Calculated properties

Ba1 Ge1 Ir2 P1 (I4mm); r2SCAN; n(Ba 5p) per atom summed over filled states 6.0; centre of gravity of the occupied Ba 5p states with respect to the Fermi energy -14.34 eV; n(Ir 5d) per atom summed over filled states 8.0; centre of gravity of the occupied Ir 5d states with respect to the Fermi energy -3.70 eV; n(Ge 4s) per atom summed over filled states 1.6; centre of gravity of the occupied Ge 4s states with respect to the Fermi energy -9.19 eV
RbTl$_{3}$Np$_{2}$Se$_{6}$ (rubidium thallium neptunium selenide) (C2/m); r²SCAN+rVV10; n(Rb 4p) per atom summed over filled states 6.0; DOS-weighted average of E − E$_{VBM}$ over occupied Rb 4p states -10.67 eV; n(Tl 6s) per atom summed over filled states 1.9; DOS-weighted average of E − E$_{VBM}$ over occupied Tl 6s states -4.80 eV; n(Tl 6p) per atom summed over filled states 1.0; n(Np 6d) per atom summed over filled states 2.3
Sr$_{3}$Ga$_{4}$Ge$_{4}$ (strontium gallium germanide) (C2/m); r2SCAN; n(Ge 4p) per atom summed over filled states 3.1; centre of gravity of the occupied Ge 4p states with respect to the Fermi energy -3.24 eV
CuNiInF$_{6}$ (copper nickel indium fluoride) (P$\bar{3}$1c); r²SCAN+U; n(Cu 3d) per atom summed over filled states 9.7; centre of gravity of the occupied Cu 3d states with respect to the Fermi energy -0.39 eV; n(Ni 3d) per atom summed over filled states 8.2; centre of gravity of the occupied Ni 3d states with respect to the Fermi energy -5.30 eV; n(In 5s) per atom summed over filled states 0.5; centre of gravity of the occupied In 5s states with respect to the Fermi energy -9.00 eV
Cr1 Ge1 Se3 (P2$_{1}$/m); r²SCAN+rVV10; n(Cr 3d) per atom summed over filled states 4.8; DOS-weighted average of E − E$_{VBM}$ over occupied Cr 3d states -2.37 eV; n(Ge 4s) per atom summed over filled states 1.6; DOS-weighted average of E − E$_{VBM}$ over occupied Ge 4s states -8.00 eV; n(Ge 4p) per atom summed over filled states 2.1; n(Se 4p) per atom summed over filled states 4.4
Mg-Ta-Ir compound MgTa$_{2}$Ir$_{2}$ (P4/mbm); r2SCAN; n(Ta 5d) per atom summed over filled states 4.1; centre of gravity of the occupied Ta 5d states with respect to the Fermi energy -3.04 eV; n(Ir 5d) per atom summed over filled states 7.9; centre of gravity of the occupied Ir 5d states with respect to the Fermi energy -3.69 eV
TlMnP3O9 (Pnma); r²SCAN+U; n(P 3p) per atom summed over filled states 1.1; DOS-weighted average of E − E$_{VBM}$ over occupied P 3p states -6.94 eV; n(O 2p) per atom summed over filled states 5.0; DOS-weighted average of E − E$_{VBM}$ over occupied O 2p states -4.27 eV
La-Cu-Ga-Al compound La$_{2}$Cu$_{4}$Ga$_{3}$Al (P$\bar{4}$m2); r2SCAN; n(Ga 4s) per atom summed over filled states 1.3; centre of gravity of the occupied Ga 4s states with respect to the Fermi energy -6.34 eV; n(Ga 4p) per atom summed over filled states 2.5; centre of gravity of the occupied Ga 4p states with respect to the Fermi energy -2.38 eV; n(Al 3p) per atom summed over filled states 2.3; centre of gravity of the occupied Al 3p states with respect to the Fermi energy -2.81 eV
CdMnS2 (P3m1); r2SCAN; n(Cd 4d) per atom summed over filled states 10; DOS-weighted average of E − E$_{VBM}$ over occupied Cd 4d states -7.83 eV; n(Mn 3d) per atom summed over filled states 5.3; DOS-weighted average of E − E$_{VBM}$ over occupied Mn 3d states -2.29 eV; n(S 3p) per atom summed over filled states 5.2; DOS-weighted average of E − E$_{VBM}$ over occupied S 3p states -2.51 eV
CdZnS$_{2}$ (cadmium zinc sulfide) (R3m); r2SCAN; n(Cd 4d) per atom summed over filled states 10; DOS-weighted average of E − E$_{VBM}$ over occupied Cd 4d states -7.69 eV; n(Zn 3d) per atom summed over filled states 10; DOS-weighted average of E − E$_{VBM}$ over occupied Zn 3d states -6.15 eV; n(S 3p) per atom summed over filled states 5.2; DOS-weighted average of E − E$_{VBM}$ over occupied S 3p states -2.34 eV
Ba2LaPaAs4 (P2/m); r²SCAN+rVV10; n(Ba 5p) per atom summed over filled states 6.0; DOS-weighted average of E − E$_{VBM}$ over occupied Ba 5p states -13.11 eV; n(La 5d) per atom summed over filled states 1.9; n(La 4f) per atom summed over filled states 0.2; DOS-weighted average of E − E$_{VBM}$ over occupied La 4f states -1.00 eV; n(Pa 6d) per atom summed over filled states 2.9
RaSr4Cl10 (R-3m); r²SCAN+rVV10; n(Cl 3p) per atom summed over filled states 5.8; DOS-weighted average of E − E$_{VBM}$ over occupied Cl 3p states -1.25 eV
LaAl3Ge3 (R-3); r2SCAN; n(Ge 4s) per atom summed over filled states 1.3; centre of gravity of the occupied Ge 4s states with respect to the Fermi energy -8.56 eV; n(Ge 4p) per atom summed over filled states 3.1; centre of gravity of the occupied Ge 4p states with respect to the Fermi energy -2.72 eV
Ba6 I3 N2 P1 (C2/m); r²SCAN+rVV10; n(I 5p) per atom summed over filled states 5.7; DOS-weighted average of E − E$_{VBM}$ over occupied I 5p states -3.38 eV
Pd$_{4}$Pt$_{4}$Te (palladium platinum telluride) (I4/mmm); r2SCAN; n(Te 5p) per atom summed over filled states 3.6; centre of gravity of the occupied Te 5p states with respect to the Fermi energy -5.93 eV
La-Y-Rh compound La$_{2}$Y$_{3}$Rh$_{2}$ (C2/m); r2SCAN; n(Rh 4d) per atom summed over filled states 8.4; centre of gravity of the occupied Rh 4d states with respect to the Fermi energy -2.70 eV
Ba1 N1 Sb1 Sr2 (P4/mmm); r²SCAN+rVV10; n(N 2p) per atom summed over filled states 4.9; centre of gravity of the occupied N 2p states with respect to the Fermi energy -1.48 eV
Br4 I2 Tc1 Tl2 (C2/m); r²SCAN+rVV10; n(Tl 6s) per atom summed over filled states 2.0; DOS-weighted average of E − E$_{VBM}$ over occupied Tl 6s states -3.71 eV; n(Tl 6p) per atom summed over filled states 0.9; n(Tc 4d) per atom summed over filled states 5.4; DOS-weighted average of E − E$_{VBM}$ over occupied Tc 4d states -2.76 eV; n(I 5p) per atom summed over filled states 5.1
Mn3Fe2Sb(PO4)6 (P1); r²SCAN+U; n(Sb 5p) per atom summed over filled states 1.1; DOS-weighted average of E − E$_{VBM}$ over occupied Sb 5p states -8.33 eV; n(P 3p) per atom summed over filled states 1.0; DOS-weighted average of E − E$_{VBM}$ over occupied P 3p states -6.31 eV; n(O 2p) per atom summed over filled states 5.0; DOS-weighted average of E − E$_{VBM}$ over occupied O 2p states -4.16 eV
Hf-Rh-Pt compound HfRhPt$_{4}$ (C2/m); r2SCAN; n(Hf 5d) per atom summed over filled states 2.9; centre of gravity of the occupied Hf 5d states with respect to the Fermi energy -3.63 eV; n(Rh 4d) per atom summed over filled states 8.3; centre of gravity of the occupied Rh 4d states with respect to the Fermi energy -2.66 eV; n(Pt 5d) per atom summed over filled states 8.9; centre of gravity of the occupied Pt 5d states with respect to the Fermi energy -3.51 eV
La2NiCuZn4 (Amm2); r2SCAN; n(Cu 3d) per atom summed over filled states 9.7; centre of gravity of the occupied Cu 3d states with respect to the Fermi energy -3.57 eV; n(Zn 3d) per atom summed over filled states 9.9; centre of gravity of the occupied Zn 3d states with respect to the Fermi energy -7.36 eV
As1 Li1 Se2 (P1); r2SCAN; n(As 4s) per atom summed over filled states 1.8; DOS-weighted average of E − E$_{VBM}$ over occupied As 4s states -10.47 eV; n(As 4p) per atom summed over filled states 2.8; n(Se 4p) per atom summed over filled states 4.6; DOS-weighted average of E − E$_{VBM}$ over occupied Se 4p states -2.44 eV
Mg-Zn compound Mg$_{5}$Zn$_{4}$ (C2/m); r2SCAN; n(Zn 3d) per atom summed over filled states 10; centre of gravity of the occupied Zn 3d states with respect to the Fermi energy -7.63 eV
MgCl$_{2}$·10H$_{2}$O (C2/m); r²SCAN+rVV10; n(O 2p) per atom summed over filled states 5.0; DOS-weighted average of E − E$_{VBM}$ over occupied O 2p states -3.60 eV; n(H 1s) per atom summed over filled states 0.4; DOS-weighted average of E − E$_{VBM}$ over occupied H 1s states -6.46 eV; n(Cl 3p) per atom summed over filled states 5.6; DOS-weighted average of E − E$_{VBM}$ over occupied Cl 3p states -0.40 eV
F8 Si1 Sn2 (C2/m); r²SCAN+rVV10; n(Sn 5s) per atom summed over filled states 1.8; DOS-weighted average of E − E$_{VBM}$ over occupied Sn 5s states -2.67 eV; n(Sn 5p) per atom summed over filled states 0.8; DOS-weighted average of E − E$_{VBM}$ over occupied Sn 5p states -3.51 eV; n(Si 3p) per atom summed over filled states 0.7; DOS-weighted average of E − E$_{VBM}$ over occupied Si 3p states -6.32 eV
Ba-Ca-Ag-In compound BaCaAg$_{4}$In$_{2}$ (R$\bar{3}$m); r2SCAN; n(In 5p) per atom summed over filled states 3.0; centre of gravity of the occupied In 5p states with respect to the Fermi energy -2.11 eV
C28H32N2O4S4 (P-1); r²SCAN+rVV10; n(C 2p) per atom summed over filled states 2.9; DOS-weighted average of E − E$_{VBM}$ over occupied C 2p states -4.84 eV; n(H 1s) per atom summed over filled states 0.7; DOS-weighted average of E − E$_{VBM}$ over occupied H 1s states -5.32 eV; n(O 2p) per atom summed over filled states 4.8; DOS-weighted average of E − E$_{VBM}$ over occupied O 2p states -3.69 eV
Ta4Nb2C3As3 (C2/c); r2SCAN; n(As 4s) per atom summed over filled states 1.5; centre of gravity of the occupied As 4s states with respect to the Fermi energy -12.25 eV; n(As 4p) per atom summed over filled states 3.7; centre of gravity of the occupied As 4p states with respect to the Fermi energy -4.31 eV
Sc-Co compound Sc$_{13}$Co$_{2}$ (P$\bar{1}$); r2SCAN; n(Sc 3d) per atom summed over filled states 1.9; centre of gravity of the occupied Sc 3d states with respect to the Fermi energy -1.18 eV; n(Co 3d) per atom summed over filled states 8.0; centre of gravity of the occupied Co 3d states with respect to the Fermi energy -2.16 eV
Zr-Pd-In compound ZrPd$_{15}$In$_{4}$ (P4/mmm); r2SCAN; n(In 5p) per atom summed over filled states 1.9; centre of gravity of the occupied In 5p states with respect to the Fermi energy -3.61 eV
Sc-Pd-Sn compound ScPdSn (P$\bar{6}$2m); r2SCAN; n(Sc 3d) per atom summed over filled states 1.8; centre of gravity of the occupied Sc 3d states with respect to the Fermi energy -2.29 eV; n(Pd 4d) per atom summed over filled states 9.3; centre of gravity of the occupied Pd 4d states with respect to the Fermi energy -3.86 eV; n(Sn 5s) per atom summed over filled states 1.4; centre of gravity of the occupied Sn 5s states with respect to the Fermi energy -8.13 eV
RaGdFe$_{2}$O$_{5}$ (radium gadolinium iron oxide) (P4/mmm); r²SCAN+U; n(O 2p) per atom summed over filled states 5.2; DOS-weighted average of E − E$_{VBM}$ over occupied O 2p states -3.96 eV